DFT results

At the r2SCAN+rVV10 level, amorphous C:H (83 at.% C and 17 at.% H, mass density 1.867 g cm⁻³) (remark: a learned potential made the glass) shows a k_min(300 K) in the Cahill-Pohl model of 1.7 W/mK, a glass-limit thermal conductivity from Cahill's formula for T ≫ Θ_D of 2.8 W/mK, a longitudinal sound velocity of 10.2 km s⁻¹ and a shear wave speed of 5.82 km s⁻¹.
According to r2SCAN+rVV10, amorphous C93H7 at 2.508 g/cm³ (remark: a learned potential made the glass) has a k_min(300 K) in the Cahill-Pohl model of 1.9 W/mK, a glass-limit thermal conductivity from Cahill's formula for T ≫ Θ_D of 4.2 W/mK, a longitudinal sound velocity of 13.2 km s⁻¹ and a shear wave speed of 7.77 km s⁻¹.
According to r2SCAN+rVV10, amorphous Al29.7Y4.7Zr4.7O60.9 (remark: a learned potential made the glass) has a k_min(300 K) in the Cahill-Pohl model of 1.3 W/mK, a glass-limit thermal conductivity from Cahill's formula for T ≫ Θ_D of 1.6 W/mK, a longitudinal sound velocity of 7.24 km s⁻¹ and a shear wave speed of 3.85 km s⁻¹.
According to r2SCAN+rVV10, amorphous Ti29.1Ba6.4O64.5 (remark: a learned potential made the glass) has a k_min(300 K) in the Cahill-Pohl model of 1.0 W/mK, a glass-limit thermal conductivity from Cahill's formula for T ≫ Θ_D of 1.2 W/mK, a longitudinal sound velocity of 5.54 km s⁻¹ and a shear wave speed of 2.99 km s⁻¹.
According to r2SCAN+rVV10, amorphous GePTeS (atomic ratio Ge:P:Te:S = 5:15:45:35) (remark: a learned potential made the glass; the alloy has partly unmixed; its conductivities tend to be high) has a k_min(300 K) in the Cahill-Pohl model of 0.27 W/mK, a glass-limit thermal conductivity from Cahill's formula for T ≫ Θ_D of 0.28 W/mK, a longitudinal sound velocity of 2.34 km s⁻¹ and a shear wave speed of 1.26 km s⁻¹.
At the r2SCAN+rVV10 level, amorphous Sb18Ge15Se67 (remark: a learned potential made the glass; its conductivities tend to be high) shows a k_min(300 K) in the Cahill-Pohl model of 0.25 W/mK, a glass-limit thermal conductivity from Cahill's formula for T ≫ Θ_D of 0.25 W/mK, a longitudinal sound velocity of 2.17 km s⁻¹ and a shear wave speed of 1.16 km s⁻¹.
According to r2SCAN+rVV10, amorphous Y31.6Al6.4La2O60 (remark: a learned potential made the glass) has a k_min(300 K) in the Cahill-Pohl model of 0.96 W/mK, a glass-limit thermal conductivity from Cahill's formula for T ≫ Θ_D of 1.1 W/mK, a longitudinal sound velocity of 5.63 km s⁻¹ and a shear wave speed of 2.91 km s⁻¹.
At the r2SCAN+rVV10 level, amorphous Si23.1Mg15.4O61.5 (remark: a learned potential made the glass) shows a k_min(300 K) in the Cahill-Pohl model of 1.2 W/mK, a glass-limit thermal conductivity from Cahill's formula for T ≫ Θ_D of 1.4 W/mK, a longitudinal sound velocity of 6.33 km s⁻¹ and a shear wave speed of 3.58 km s⁻¹.
At the r2SCAN+rVV10 level, amorphous La12.2Zr11Mg8Hf6.8O62 (remark: a learned potential made the glass) shows a k_min(300 K) in the Cahill-Pohl model of 0.91 W/mK, a glass-limit thermal conductivity from Cahill's formula for T ≫ Θ_D of 1.0 W/mK, a longitudinal sound velocity of 5.19 km s⁻¹ and a shear wave speed of 2.66 km s⁻¹.
At the r2SCAN+rVV10 level, amorphous Si66B34 at 2.258 g/cm³ (remark: a learned potential made the glass) shows a k_min(300 K) in the Cahill-Pohl model of 1.2 W/mK, a glass-limit thermal conductivity from Cahill's formula for T ≫ Θ_D of 1.5 W/mK, a longitudinal sound velocity of 8.15 km s⁻¹ and a shear wave speed of 4.88 km s⁻¹.
According to r2SCAN+rVV10, amorphous Sn25.9Mg11.1O63 (remark: a learned potential made the glass) has a k_min(300 K) in the Cahill-Pohl model of 1.0 W/mK, a glass-limit thermal conductivity from Cahill's formula for T ≫ Θ_D of 1.2 W/mK, a longitudinal sound velocity of 5.62 km s⁻¹ and a shear wave speed of 2.93 km s⁻¹.
According to r2SCAN+rVV10, amorphous Zn60Ge20W20 oxide (remark: a learned potential made the glass) has a k_min(300 K) in the Cahill-Pohl model of 0.77 W/mK, a glass-limit thermal conductivity from Cahill's formula for T ≫ Θ_D of 0.83 W/mK, a longitudinal sound velocity of 4.02 km s⁻¹ and a shear wave speed of 2.12 km s⁻¹.
At the r2SCAN+rVV10 level, amorphous Nb43Ta30Ti27 oxide (remark: a learned potential made the glass) shows a k_min(300 K) in the Cahill-Pohl model of 0.83 W/mK, a glass-limit thermal conductivity from Cahill's formula for T ≫ Θ_D of 0.91 W/mK, a longitudinal sound velocity of 4.49 km s⁻¹ and a shear wave speed of 2.46 km s⁻¹.
According to r2SCAN+rVV10, amorphous Al28.1Si5.6Hf3.6La2.8O50.3N9.6 (remark: a learned potential made the glass) has a k_min(300 K) in the Cahill-Pohl model of 1.3 W/mK, a glass-limit thermal conductivity from Cahill's formula for T ≫ Θ_D of 1.6 W/mK, a longitudinal sound velocity of 6.89 km s⁻¹ and a shear wave speed of 3.75 km s⁻¹.
At the r2SCAN+rVV10 level, amorphous Ta19.6Pb12.2Nb2O66.2 (remark: a learned potential made the glass) shows a k_min(300 K) in the Cahill-Pohl model of 0.55 W/mK, a glass-limit thermal conductivity from Cahill's formula for T ≫ Θ_D of 0.58 W/mK, a longitudinal sound velocity of 3.18 km s⁻¹ and a shear wave speed of 1.65 km s⁻¹.
According to r2SCAN+rVV10, amorphous Ga15.4Sn13.4Zn10.7O60.6 (remark: a learned potential made the glass) has a k_min(300 K) in the Cahill-Pohl model of 1.0 W/mK, a glass-limit thermal conductivity from Cahill's formula for T ≫ Θ_D of 1.2 W/mK, a longitudinal sound velocity of 5.42 km s⁻¹ and a shear wave speed of 2.81 km s⁻¹.